Calculated properties

DFT (r2SCAN) predicts that the (001) surface of Sr2BN2I in P21/m (ending in SrNI over B) has a shift of the outer I atoms toward the vacuum, relative to the slab midplane of -0.03 angstrom, a shift of the outer Sr atoms toward the vacuum, relative to the slab midplane of -0.14 angstrom and a shift of the outer N atoms toward the vacuum, relative to the slab midplane of -0.19 angstrom.